Calculated properties

compound	space group	theory	result
RbLiNpSe3	Cmcm, No. 63	r²SCAN+rVV10	electron effective mass along [001] 1.9 m₀; effective mass of electrons along the crystallographic a axis 4.4 m₀
Li2BaGeTe3S	Cm, No. 8	r²SCAN+rVV10	effective electron mass at 16° to the a direction 0.30 m₀; conduction-band effective mass along b 0.37 m₀; electron effective mass at 16° from c* 0.40 m₀
KDySiS4	P21, No. 4	r2SCAN	conduction-band effective mass along b 0.88 m₀; effective electron mass at 4° to the a direction 1.1 m₀; electron effective mass at 4° from c* 7.5 m₀
KWO(P2O7)	P21/c, No. 14	r²SCAN+U	electron m* at 17° relative to [10−1] 9.1 m₀; conduction-band effective mass along b 15 m₀; electron m* at 31° relative to [101] 21 m₀
RbAuTe	Pmma, No. 51	r²SCAN+rVV10	effective mass of electrons along the crystallographic a axis 0.20 m₀; conduction-band effective mass along b 0.86 m₀; electron effective mass along [001] 0.87 m₀
PbBi2Se4	R-3m, No. 166	r²SCAN+rVV10	in-plane electron effective mass m*ab 0.14 m₀; electron effective mass along [001] 0.94 m₀
C16H8Br2O4	C2/c	r²SCAN+rVV10	electron m* at 3° relative to the c axis 1.9 m₀; conduction-band effective mass along b 5.0 m₀; electron mass in a direction 3° away from the perpendicular to the b–c plane 13 m₀
Cr3RhS6	R-3, No. 148	r2SCAN	in-plane electron effective mass m*ab 0.59 m₀; electron effective mass along [001] 0.24 m₀
YAlIrO6	P-31c, No. 163	r2SCAN	in-plane electron effective mass m*ab 2.3 m₀; electron effective mass along [001] 5.4 m₀
LiBiHgF6	P-31c, No. 163	r2SCAN	in-plane electron effective mass m*ab 0.82 m₀; electron effective mass along [001] 1.1 m₀
CsPrCr2O8	P-3m1	r2SCAN	in-plane electron effective mass m*ab 1.5 m₀; electron effective mass along [001] 4.8 m₀
Cs2RbYBr6	P21/c, No. 14	r²SCAN+rVV10	electron effective mass at 2° from c* 2.5 m₀; conduction-band effective mass along b 3.5 m₀; effective electron mass at 2° to the a direction 5.6 m₀
ordered In0.75Ga0.25N	Cm, No. 8	r2SCAN	conduction-band effective mass along b 0.057 m₀; electron effective mass perpendicular to the bc plane 0.061 m₀; electron effective mass along [001] 0.064 m₀
Zn(NO3)2 (zinc nitrate)	R-3, No. 148	r2SCAN	in-plane electron effective mass m*ab 13 m₀; electron effective mass along [001] 6.6 m₀
Bi2(SO4)3	R-3c	r2SCAN	in-plane electron effective mass m*ab 0.77 m₀; electron effective mass along [001] 0.73 m₀
RhF4 (rhodium tetrafluoride)	Fdd2, No. 43	r2SCAN	conduction-band effective mass along b 4.8 m₀; effective mass of electrons along the crystallographic a axis 5.4 m₀; electron effective mass along [001] 8.2 m₀
alpha-LiAlO2	R-3m	r2SCAN	in-plane electron effective mass m*ab 0.47 m₀; electron effective mass along [001] 0.72 m₀
C3H2N6O2	P212121, No. 19	r²SCAN+rVV10	effective mass of electrons along the crystallographic a axis 6.5 m₀; electron effective mass along [001] 28 m₀
BaEr2CoO5	Immm	r²SCAN+U	electron effective mass along [001] 0.59 m₀; effective mass of electrons along the crystallographic a axis 0.72 m₀; conduction-band effective mass along b 1.1 m₀
ZnNiVO(PO4)2	Pnma, No. 62	r²SCAN+U	conduction-band effective mass along b 3.0 m₀
AgAl5Te8	C2, No. 5	r²SCAN+rVV10	electron effective mass along [001] 0.15 m₀; conduction-band effective mass along b 0.39 m₀; effective mass of electrons along the crystallographic a axis 0.40 m₀
Ca3NCl3	P21/m, No. 11	r2SCAN	conduction-band effective mass along b 0.51 m₀; effective mass of electrons along the crystallographic a axis 0.55 m₀; effective electron mass along c* 3.4 m₀
RuOClF	Imm2	r²SCAN+rVV10	conduction-band effective mass along b 0.19 m₀; effective mass of electrons along the crystallographic a axis 11 m₀; electron effective mass along [001] 31 m₀
C10H9N	P21/c	r²SCAN+rVV10	electron effective mass at 19° from c* 1.5 m₀; conduction-band effective mass along b 2.4 m₀; effective electron mass at 19° to the a direction 4.9 m₀
Li6CrBr8	I4/mmm, No. 139	r²SCAN+U	in-plane electron effective mass m*ab 1.9 m₀; electron effective mass along [001] 12 m₀
Na2PdSnF8	P-1, No. 2	r2SCAN	effective electron mass m*e (∥ [1−10]) 2.2 m₀; electron m* at 2° relative to the c axis 12 m₀
Cs2CuBrCl6	I4/mmm, No. 139	r²SCAN+rVV10	in-plane electron effective mass m*ab 0.27 m₀
(H3O)Cl	R3m, No. 160	r²SCAN+rVV10	in-plane electron effective mass m*ab 0.40 m₀; electron effective mass along [001] 0.48 m₀
CdZnTeSe	R3m	r²SCAN+rVV10	in-plane electron effective mass m*ab 0.097 m₀; electron effective mass along [001] 0.14 m₀
SrSnCl4	I-4m2, No. 119	r²SCAN+rVV10	in-plane electron effective mass m*ab 0.33 m₀; electron effective mass along [001] 12 m₀
RbK2TlCl4	P2/m, No. 10	r²SCAN+rVV10	conduction-band effective mass along b 0.54 m₀; electron effective mass at 6° from c* 0.73 m₀; effective electron mass at 6° to the a direction 1.1 m₀
Rb2AgNbS4	Fddd, No. 70	r²SCAN+rVV10	effective mass of electrons along the crystallographic a axis 2.1 m₀; conduction-band effective mass along b 3.2 m₀; electron effective mass along [001] 7.4 m₀